LiAgTcBr<sub>6</sub> [P-31c] / r2SCAN+rVV10 / energy separation to the next valence band of the same spin: 0.04 eV
NbVAu<sub>2</sub> [P4/mmm], +0.75% isotropic strain within the (110) plane / HSE06 / D(E) averaged from about 0.2 eV below to about 0.2 eV above E<sub>F</sub>: 0.625 states/eV per atom / average band velocity magnitude at E<sub>F</sub>: 4.469 10⁵ m/s / energy difference ΔE with respect to the unstrained lattice: -0.066 meV/atom / mean in-plane stress σ<sub>∥</sub> (positive = tensile): 0.817 GPa
In<sub>2</sub>NP [P3m1], pressurized to 1 GPa / PBEsol / minimum optical phonon frequency ω<sub>min</sub> at the Γ point (imaginary modes negative): 29.59 cm-1
La2Ni3RhSb4 [P-4m2] / r²SCAN / V<sub>zz</sub>(La): -1.10 ×10²¹ V/m² / EFG asymmetry parameter η at the La site: 0.98 / magnitude of the La quadrupole coupling constant: 5.50 MHz / highest NQR transition frequency for La: 1.06 MHz / V<sub>zz</sub>(Rh): -2.14 ×10²¹ V/m² / EFG asymmetry parameter η at the Rh site: 0.00
BaCu<sub>2</sub>SiTe<sub>4</sub> [I222], valence-band holes / HSE06+SOC / thermopower at 900 K for a doping level of 1e+18 cm⁻³: 195 μV K⁻¹ / thermopower at 900 K for a doping level of 1e+19 cm⁻³: 331 μV K⁻¹ / thermopower at 900 K for a doping level of 1e+20 cm⁻³: 158 μV K⁻¹
Zr<sub>3</sub>Pd<sub>4</sub>Bi<sub>4</sub> [I-42m] / r²SCAN / average on-site force constant of Zr: 147 N/m / average on-site force constant of Pd: 135 N/m / average on-site force constant of Bi: 137 N/m
ordered Sn<sub>0.5</sub>Ge<sub>0.5</sub>S<sub>0.5</sub>Se<sub>1.5</sub> [P2<sub>1</sub>/m], atomically thin sheet, 1L / rVV10 / cleavage energy E<sub>cl</sub>: 0.38 J/m^2
Ho<sub>5</sub>Tl<sub>3</sub> [P6<sub>3</sub>/mcm] / r²SCAN / heat of formation: -0.44 eV/atom
ordered Mg<sub>0.25</sub>Cd<sub>0.5</sub>Zn<sub>0.25</sub>O [Imma], self-trapped electron polaron / r²SCAN (remark: no self-trapped carrier was found) / trapping energy: 0.00 eV
Ca2WN3 [P-1] / r²SCAN / mass-specific isochoric heat capacity at 298 K: 0.386 J g⁻¹ K⁻¹
BaSr3Sb2O [I4mm] / r2SCAN+SOC / r2SCAN+SOC band gap: 0.93 eV
HfZrSi [Ima2] / HSE06 / calculated bandgap: 0.00 eV
CaCu5-type LaCu<sub>5</sub> / r²SCAN / resistivity at 300 K with current parallel to a: 33 μΩ cm / electrical resistivity along the c axis at 300 K: 14 μΩ cm
Zr<sub>2</sub>ON<sub>2</sub> [P1] / r²SCAN / energy separation between the two highest valence bands: 0.02 eV
MgCu<sub>2</sub>HfTe<sub>4</sub> [I-42m], -2% isotropic strain within the (001) plane / PBEsol / minimum optical phonon frequency ω<sub>min</sub> at the Γ point (imaginary modes negative): 36.37 cm-1
InGa<sub>3</sub>Al<sub>2</sub>N<sub>6</sub> [C222], neutral In-on-Ga antisite (In<sub>Ga</sub>) (site 2 of 2), 24-atom supercell, referenced to the pure elements / HSE06 (remark: doubtful: it includes the strain energy of another functional's geometry) / defect formation energy: 1.65 eV
cubic MgAg(100) on cubic TiN(100) / r2SCAN+rVV10 / work of separation: 1.23 J/m^2 / shortest nearest-neighbor distance across the interface: 2.44 Å / V<sub>CPD</sub>: 1.41 eV
Co<sub>2</sub>Pt<sub>7</sub> [Fmmm] / PBEsol+DMFT / highest long-lived on-site d-electron moment in the paramagnetic (PM) phase: 1.678 Bohr magnetons / largest unscreened (instantaneous) d-shell local moment: 1.961 Bohr magnetons / quasiparticle mass enhancement: 2.744
TiGeO<sub>4</sub> [I-4m2], -2.4% isotropic strain within the (001) plane / PET-OMAD-S+D3(BJ) (machine-learned potential) / direction-averaged lattice contribution to the thermal conductivity at 300 K: 15.16 W/m·K / lattice thermal conductivity κ<sub>⊥</sub> (normal to c) at 300 K: 17.97 W/m·K / c-axis component of the lattice thermal conductivity tensor at 300 K: 9.536 W/m·K / average κ<sub>L</sub> at 300 K (isotopically pure): 15.31 W/m·K
CoCu<sub>2</sub>Al [C2/m] / PBEsol / D(E) averaged from about 0.2 eV below to about 0.2 eV above E<sub>F</sub>: 0.596 states/eV per atom / average band velocity magnitude at E<sub>F</sub>: 3.659 10⁵ m/s / degree of spin polarisation around E<sub>F</sub>: -28.83 % / Hill shear modulus: 46.30 GPa / VRH Young's modulus: 127.0 GPa / highest spin magnetic moment among all atomic sites: 0.547 Bohr magnetons
PbUNbO<sub>6</sub> [P-31c] / HSE06 / maximum absolute local magnetic moment on U (atomic-sphere integration): 0.89 Bohr magnetons
Hg2TaF6 [Cmmm] / r2SCAN+rVV10 / heat of formation: -2.68 eV/atom
Sc<sub>5</sub>Co<sub>6</sub>Al [Cmmm] / r²SCAN / T<sub>N</sub>: 510 K / magnetic transition temperature (MFA): 615 K / Curie–Weiss temperature: 171 K
Ta<sub>4</sub>W<sub>5</sub> [P-3m1] / PET-OMAD-S (machine-learned potential) / V/N: 16.5 Å³/atom